When Al1 Co1 Cu1 O4 in P4₁22 is calculated with r²SCAN+U, the net moment is 1.00 μB/formula unit.

When Al2 O6 Ru1 in Pbcn is calculated with r²SCAN (remark: the magnetic order is undecided), the net moment is 0.00 μB/formula unit.

We ran r²SCAN+D4 on orthorhombic germanium selenide and found that its net moment is 0.00 μB/formula unit.

When C1 Co2 O1 Sr1 in Fmmm is calculated with GGA-PBE, the net moment is 0.15 μB/formula unit.

We ran GGA-PBEsol on B3 Be1 Na1 O6 in C222₁ and found that its net moment is 0.00 μB/formula unit.

When Pt2 Se4 Te2 Ti1 in P3̄m1 is calculated with LDA, the net moment is 0.00 μB/formula unit.

When Bi1 Mn2 in P4/nmm is calculated with WC (remark: not the ground state), the net moment is 4.72 μB/formula unit.

We ran r²SCAN+rVV10 on Cs₂ThO₃ (cesium thorate) in C2/m and found that its net moment is 0.00 μB/formula unit.

We ran r²SCAN+rVV10 on Cr2 Ge3 O12 in C2/c and found that its net moment is 0.00 μB/formula unit.

When O7 Ti1 V2 in P2₁/m is calculated with r²SCAN+rVV10, the net moment is 0.00 μB/formula unit.

We ran r²SCAN on Hf1 O6 Sn2 in P3̄1m and found that its net moment is 0.00 μB/formula unit.

When ZrPdB in P-3m1 is calculated with r²SCAN, the net moment is 0.00 μB/formula unit.